DFT results

Crystal & Symmetry & Case & Method & Remark & Result \\
\hline
M-YTaO4 & C2/c & O vacancy, site 8f at 0.24 0.47 0.21 & DD-RSH-CAM & - & transition level above valence band (-1/-2) 6.63 eV; transition level below conduction band (-1/-2) 0.35 eV \\
MgZrN₂ & I4₁/amd & Nb dopant on a Zr site (NbZr) & HSE06 & - & transition level above valence band (+1/0) 1.60 eV; transition level below conduction band (+1/0) 0.00 eV \\
Mg2In2Se5 & P-3m1 & V on Mg's site & HSE06 & - & transition level above valence band (+1/0) 0.96 eV; transition level below conduction band (+1/0) 0.48 eV \\
rhombohedral bismuth telluride & - & Sb dopant on a Te site (SbTe), crystallographic site 6c, frac. coords. [0, 0, 0.21] & r2SCAN+rVV10 with HSE06 band edges & - & transition level above valence band (0/-1) 0.00 eV; transition level below conduction band (0/-1) 0.85 eV \\
h-BN & P63/mmc & B on N's site next to Be on B's site & PBE0 & B_N–Be_B(+1) may not be converged & transition level above valence band (+1/0) 2.21 eV \\
devitrite (Na₂Ca₃Si₆O₁₆) & - & Ca vacancy (VCa), 2i site at (0.47, 0.62, 0.62) & r2SCAN with HSE06 band edges & - & transition level above valence band (+2/+1) 0.60 eV; transition level below conduction band (+2/+1) 5.48 eV; transition level above valence band (+1/0) 0.67 eV; transition level below conduction band (+1/0) 5.42 eV; transition level above valence band (-1/-2) 2.54 eV; transition level below conduction band (-1/-2) 3.54 eV \\
Sr₃W₂O₉ & C2/c & Nb dopant on a W site (NbW) & HSE06 & - & transition level above valence band (+2/+1) 0.66 eV; transition level below conduction band (+2/+1) 3.64 eV; transition level above valence band (+1/-1) 0.96 eV; transition level below conduction band (+1/-1) 3.34 eV \\
m-hafnia & - & Ba dopant on a Hf site paired with a Si dopant on a Hf site (BaHf–SiHf) & r²SCAN & the host may rearrange around Ba_Hf–Si_Hf(+1); a lower state of Ba_Hf–Si_Hf(+1) may be missing; the host may rearrange around Ba_Hf–Si_Hf(0) & transition level above valence band (+1/0) 0.12 eV \\
alpha-Al2O3 & R-3c & C on O's site next to Si on Al's site & r²SCAN & C_O–Si_Al(+5) has rearranged away from the named sites; C_O–Si_Al(+5) may not be converged; the host may rearrange around C_O–Si_Al(+5) & transition level above valence band (+5/+3) 0.56 eV \\
K₂LiGaF₆ & Fm3̄m & Mg dopant on a Ga site (MgGa) & r2SCAN with HSE06 band edges & further charges may be stable & transition level above valence band (0/-1) 2.96 eV; transition level below conduction band (0/-1) 6.07 eV \\
praseodymium oxytelluride & I4/mmm & F dopant on a Te site (FTe) & r2SCAN with HSE06 band edges & 4f levels left out & transition level above valence band (+1/0) 2.29 eV; transition level below conduction band (+1/0) 0.07 eV \\
Ca₂Bi₂Se₅ & P3̄m1 & La dopant on a Ca site (LaCa) & r2SCAN+rVV10 with HSE06 band edges & - & transition level above valence band (+1/0) 1.44 eV; transition level below conduction band (+1/0) 0.01 eV \\
ordered Mg₀.₇₅Hg₀.₂₅O & Cmmm & Hg vacancy (VHg) & r2SCAN with HSE06 band edges & further charges may be stable & transition level above valence band (-1/-2) 0.80 eV; transition level below conduction band (-1/-2) 1.34 eV \\
CaSnF₆ & Fm3̄m & Sn-on-Ca antisite (SnCa) & HSE06 & further charges may be stable & transition level above valence band (+2/0) 4.29 eV; transition level below conduction band (+2/0) 3.81 eV \\
β-lead(II) oxide & - & Pm dopant on a Pb site (PmPb) & r2SCAN+rVV10 with HSE06 band edges & 4f levels left out & transition level above valence band (+1/0) 2.95 eV; transition level below conduction band (+1/0) 0.00 eV \\
Ag2BeSnSe4 & I-4 & N on Se's site & DD-RSH-CAM & - & transition level above valence band (0/-1) 0.38 eV; transition level below conduction band (0/-1) 1.39 eV \\